Calculated properties

Formula & Symmetry & System & Theory & Work function [eV] \\
\hline
MgMnV(PO4)2F2 & P-1, #2 & (01-1) face, terminated by O over P & DFT (r2SCAN) & 6.80 \\
Ba3GaO5 & I4/mcm, #140 & (110) face, terminated by half a plane of O over Ba2Ga2O4 & DFT (r2SCAN) & 4.71 \\
MgPt4P & P4/mmm, #123 & (001) face & DFT (r2SCAN) & 4.70 \\
Mn5B6 & Cmmm, #65 & (131) face, terminated by B over Mn2B2 & DFT (r2SCAN) & 4.82 \\
PtCu8 & I4/mmm, #139 & (001) face, 7.3 Å film & DFT (r2SCAN) & 4.64 \\
Sc5NCl8 & C2/m, #12 & (100) face & DFT (r2SCAN) & 3.43 \\
HfPdGa & P-62c, #190 & (0001) face, terminated by half a plane of Pd over Hf3Pd & DFT (r2SCAN) & 3.89 \\
HfCo2Si2 & I4/mmm, #139 & (101) face, terminated by half a plane of Hf over Co & DFT (r2SCAN) & 4.01 \\